Simulation summary

According to r2SCAN meta-GGA, LaRhCuAl2 (P4/nmm) has an energy above hull of 29 meV/atom, a cohesive energy of 4.78 eV/atom, a states at Fermi level of 0.52 per eV per atom, an unenhanced Sommerfeld coefficient of 6.15 mJ/(mol K²) and a density of 6.39 g/cm³. According to r2SCAN+rVV10, Y5AuSb2 (Pnma) has an energy above hull of 2 meV/atom, a cohesive energy of 4.88 eV/atom, a states at Fermi level of 0.75 per eV per atom, an unenhanced Sommerfeld coefficient of 14.16 mJ/(mol K²), a density of 6.70 g/cm³ and a formation energy with spin-orbit coupling of -1.010 eV/atom.